Calculated properties

W₂V₆Nb (P3̄m1); DFT-r2SCAN; E_form 0.0 eV atom⁻¹
Mg2Pt9Sb (P4/mmm); DFT-r2SCAN; E_form -0.5 eV atom⁻¹
Hg₂TaTi₂N₂ (P3̄m1); DFT-r2SCAN; E_form -1.1 eV atom⁻¹
In₂SiO₃ (P1̄); DFT-r2SCAN; E_form -2.0 eV atom⁻¹
C10H9N3 (P-1); r2SCAN+rVV10; E_form 0.1 eV atom⁻¹
CuCaRb₂F₆ (P4/mmm); DFT-r2SCAN; E_form -3.0 eV atom⁻¹
LiCa2Mg3 (P63/mmc); DFT-r2SCAN; E_form -0.1 eV atom⁻¹
Ru₇LiN₂ (R3m); DFT-r2SCAN; E_form -0.1 eV atom⁻¹
AuAgY₂S₄ (P6̄m2); r2SCAN+rVV10; E_form -1.5 eV atom⁻¹
GaNi₂As (Pmn2₁); DFT-r2SCAN; E_form -0.3 eV atom⁻¹
rhombohedral titanium trifluoride (R3̄c); MS2; E_form -3.4 eV atom⁻¹ [lab value: formation enthalpy = -1435 kJ/mol (298 K)]
Cu₂PtHf (P4/mmm); DFT-r2SCAN; E_form -0.3 eV atom⁻¹